We ran r²SCAN+U on Fe$_2$BeZnSi$_2$O$_8$ [R3] and found that its cell volume V (hexagonal axes, Z = 9) is 1468 Å³.
When NbB$_4$ [Immm] is calculated with N12, the cell volume V is 89.63 Å³, the number of atoms in the cell is 10 and the volume per atom is 8.963 Å³.
We ran DFT-PBEsol on GaAl$_3$Ti$_2$Lu [Fmm2] and found that its cell volume V is 485.4 Å³ and its number of formula units Z is 4.
When Rb$_4$CsI$_5$ [R$\bar{3}$m] is calculated with DFT-r2SCAN, the cell volume V (hexagonal axes) is 1567 Å³ and the number of formula units Z is 3.
When Mn$_2$NBr [R$\bar{3}$m] is calculated with DFT-r2SCAN (remark: not the ground state; doubtful), the cell volume V (hexagonal axes) is 190.6 Å³ and the number of atoms in the cell is 12.
We ran r²SCAN+rVV10 on Cs2AgRhCl6 [Fm-3m] and found that its cell volume V is 1028 Å³ and its number of formula units Z is 4.
We ran DFT-r2SCAN on B3Al2Sb5 [C2] and found that its cell volume V (20 atoms) is 441.9 Å³.
We ran DFT-PBEsol on CdRb$_2$GeSe$_4$ [I$\bar{4}$] and found that its cell volume V (Z = 2) is 503.7 Å³.
We ran rVV10 on Sr2SnI6 [C2/m] and found that its cell volume V (Z = 2) is 791.3 Å³ and its volume per atom is 43.96 Å³.
We ran DFT-r2SCAN on Y$_2$GdAs$_3$ [P$\bar{3}$m1] and found that its cell volume V (Z = 1) is 149.8 Å³.
We ran DFT-r2SCAN on TbRh2In [Fm-3m] and found that its cell volume V is 288.3 Å³, its number of formula units Z is 4 and its volume per atom is 18.02 Å³.
When NaHf$_6$TaC$_6$Bi$_2$ [P$\bar{3}$m1] is calculated with DFT-r2SCAN, the cell volume V (16 atoms) is 244.6 Å³ and the volume per atom is 15.29 Å³.
When Ga$_2$S$_3$ [R$\bar{3}$c] is calculated with DFT-PBE, the cell volume V (hexagonal axes) is 561.4 Å³ and the number of atoms in the cell is 30.
We ran MACE-MPA-0 (machine-learned potential) on NbTiN$_2$ [P$\bar{6}$m2] and found that its cell volume V is 41.50 Å³ and its number of atoms in the cell is 4.
When C$_{10}$H$_{15}$Br$_2$Cl$_3$O [P2$_1$] is calculated with r²SCAN+rVV10, the cell volume V is 713.0 Å³ and the number of atoms in the cell is 62.
When CdSnSeTe [P4mm] is calculated with DFT-r2SCAN, the cell volume V is 113.1 Å³ and the number of formula units Z is 1.